DFT results

At the r2SCAN meta-GGA level, hexagonal HfBe2 (P6/mmm, no. 191) shows an imaginary part of the dielectric constant due to interband transitions at 3 eV of 6.4 and an imaginary part of the dielectric constant due to interband transitions at 5 eV of 8.2.

At the r2SCAN meta-GGA level, tetragonal Y2ScCu2 (P4/mbm, no. 127) shows an imaginary part of the dielectric constant due to interband transitions at 0.5 eV of 99, an imaginary part of the dielectric constant due to interband transitions at 0.75 eV of 59, an imaginary part of the dielectric constant due to interband transitions at 1 eV of 46, an imaginary part of the dielectric constant due to interband transitions at 1.25 eV of 28, an imaginary part of the dielectric constant due to interband transitions at 1.5 eV of 17 and an imaginary part of the dielectric constant due to interband transitions at 2 eV of 9.5.

At the r2SCAN meta-GGA level, rhombohedral CoSbS2 (R-3m, no. 166) shows an imaginary part of the dielectric constant due to interband transitions at 0.5 eV of 2.1, an imaginary part of the dielectric constant due to interband transitions at 0.75 eV of 4.8, an imaginary part of the dielectric constant due to interband transitions at 1 eV of 13, an imaginary part of the dielectric constant due to interband transitions at 1.25 eV of 18, an imaginary part of the dielectric constant due to interband transitions at 1.5 eV of 20 and an imaginary part of the dielectric constant due to interband transitions at 2 eV of 16.

According to r2SCAN meta-GGA, Au6In2Sb (P-3m1) has an imaginary part of the dielectric constant due to interband transitions at 0.5 eV of 119, an imaginary part of the dielectric constant due to interband transitions at 0.75 eV of 51, an imaginary part of the dielectric constant due to interband transitions at 1 eV of 33, an imaginary part of the dielectric constant due to interband transitions at 1.25 eV of 25, an imaginary part of the dielectric constant due to interband transitions at 1.5 eV of 22 and an imaginary part of the dielectric constant due to interband transitions at 2 eV of 17.

At the r2SCAN meta-GGA level, cubic CaLaCuSn (F-43m, no. 216) shows an imaginary part of the dielectric constant due to interband transitions at 0.5 eV of 40, an imaginary part of the dielectric constant due to interband transitions at 0.75 eV of 18, an imaginary part of the dielectric constant due to interband transitions at 1 eV of 15, an imaginary part of the dielectric constant due to interband transitions at 1.25 eV of 24, an imaginary part of the dielectric constant due to interband transitions at 1.5 eV of 21 and an imaginary part of the dielectric constant due to interband transitions at 2 eV of 18.

According to r2SCAN meta-GGA, orthorhombic ScZr2N3 (Immm, no. 71) has an imaginary part of the dielectric constant due to interband transitions at 3 eV of 1.2 and an imaginary part of the dielectric constant due to interband transitions at 5 eV of 6.0.

At the r2SCAN meta-GGA level, La3Cu2Zn9 (Immm) shows an imaginary part of the dielectric constant due to interband transitions at 3 eV of 8.7 and an imaginary part of the dielectric constant due to interband transitions at 5 eV of 7.8.

According to r2SCAN meta-GGA, tetragonal BaAgAl2Sn (I4mm, no. 107) has an imaginary part of the dielectric constant due to interband transitions at 3 eV of 17 and an imaginary part of the dielectric constant due to interband transitions at 5 eV of 5.2.